Computed values

## Cd (space group Fm-3m)
PBEsol results
unit cell volume: 82.92 Å³
number of atoms in the cell: 4
volume per atom: 20.73 Å³

## SnCu₂Sr (space group R3̄m)
MACE-MPA-0 (machine-learned potential) results
volume of the unit cell (hexagonal axes, Z = 3): 284.4 Å³